DFT results

CuPtRuTi in Pmmm was studied in r²SCAN, where its energy above hull equals 94 meV/atom, its cohesive energy equals 5.67 eV/atom, its states at Fermi level equals 0.69 per eV per atom, its unenhanced Sommerfeld coefficient equals 6.52 mJ/(mol K²), its density equals 12.26 g/cm³ and its formation energy with spin-orbit coupling equals -0.524 eV/atom.
Within r²SCAN, YCuGe in P63/mmc is found to have an energy above hull of 0.0 meV/atom, a cohesive energy of 4.73 eV/atom, a states at Fermi level of 0.31 per eV per atom, an unenhanced Sommerfeld coefficient of 2.22 mJ/(mol K²) and a density of 6.52 g/cm³.
Within r²SCAN, InZn₃Ca in Cmme is found to have an energy above hull of 56 meV/atom, a cohesive energy of 2.07 eV/atom, a states at Fermi level of 0.37 per eV per atom, an unenhanced Sommerfeld coefficient of 4.35 mJ/(mol K²) and a density of 5.72 g/cm³.
MgYO in Cmce was studied in r2SCAN, quasi-harmonic to first order, at constant pressure, with the electrons' part, if any, where its heat capacity at constant pressure at 300 K by r2SCAN equals 66.3 J/(mol K).
GaRh₅Ca₂Si₂ in P4/mbm was studied in r²SCAN, where its energy above hull equals 24 meV/atom, its cohesive energy equals 5.20 eV/atom, its states at Fermi level equals 0.26 per eV per atom, its unenhanced Sommerfeld coefficient equals 6.1 mJ/(mol K²) and its density equals 7.60 g/cm³.
CrMo₂VO₆ in R3 (under 8 GPa pressure) was studied in PBEsol+DMFT, where its electronic heat capacity coefficient γ equals 14.03 mJ/(mol K²).
Within r2SCAN, harmonic, ZrScN₂ in P4/mmm is found to have a ratio of the lowest phonon gap's upper edge to its lower (1 if there is no gap) by r2SCAN of 1.13, a zero-point energy by r2SCAN of 67.7 meV per atom and a vibrational entropy at 298 K by r2SCAN of 65.6 J/(mol K).
Nb2Mn3Ni in P63/mmc was studied in r²SCAN, where its cohesive energy equals 4.63 eV/atom, its states at Fermi level equals 0.95 per eV per atom, its unenhanced Sommerfeld coefficient equals 13.38 mJ/(mol K²) and its density equals 7.96 g/cm³.
Within r2SCAN+rVV10, Cs5TlCl6 in C2/m is found to have a vibrational entropy (50 K) of 160 J/(mol K), a vibrational entropy (100 K) of 320 J/(mol K), a vibrational entropy (200 K) of 514 J/(mol K), a vibrational entropy (298 K) of 631 J/(mol K), a vibrational entropy (600 K) of 839 J/(mol K) and a vibrational entropy (1000 K) of 991 J/(mol K).
Within r²SCAN, Sr2Ru2Ga2C in C2/m is found to have an energy above hull of 0.0 meV/atom, a cohesive energy of 4.58 eV/atom, a states at Fermi level of 0.61 per eV per atom, an unenhanced Sommerfeld coefficient of 10.08 mJ/(mol K²) and a density of 6.04 g/cm³.
VTa₂C₂Si in I4mm was studied in PBEsol+DMFT, where its electronic heat capacity coefficient γ equals 5.922 mJ/(mol K²).
Within r²SCAN, MoSc₂Ba₃O₉ in P-3m1 is found to have a vibrational entropy (50 K) of 26 J/(mol K), a vibrational entropy (100 K) of 96 J/(mol K), a vibrational entropy (200 K) of 236 J/(mol K), a vibrational entropy (298 K) of 348 J/(mol K), a vibrational entropy (600 K) of 580 J/(mol K) and a vibrational entropy (1000 K) of 764 J/(mol K).
Mo₂V₂C₃ in C2/m was studied in r²SCAN, where its energy above hull equals 63 meV/atom, its cohesive energy equals 6.56 eV/atom, its states at Fermi level equals 0.50 per eV per atom, its unenhanced Sommerfeld coefficient equals 8.19 mJ/(mol K²) and its density equals 7.40 g/cm³.
amorphous Ti₅₈Mo₂₄Si₁₂W₆ was studied in r²SCAN (remark: a learned potential made the glass), where its vibrational entropy at 300 K equals 3.64 k_B per atom and its zero-point energy equals 36.9 meV/atom.
Within r²SCAN, IrMo₂Ta₃ in Cmmm is found to have an energy above hull of 0.0 meV/atom, a cohesive energy of 7.46 eV/atom, a states at Fermi level of 0.36 per eV per atom, an unenhanced Sommerfeld coefficient of 5.10 mJ/(mol K²), a density of 15.63 g/cm³ and a formation energy with spin-orbit coupling of -0.430 eV/atom.
Within r²SCAN, NbHf₂Te in P4/mmm is found to have an energy above hull of 94 meV/atom, a cohesive energy of 5.70 eV/atom, a states at Fermi level of 0.64 per eV per atom, an unenhanced Sommerfeld coefficient of 6.00 mJ/(mol K²), a density of 11.52 g/cm³ and a formation energy with spin-orbit coupling of -0.339 eV/atom.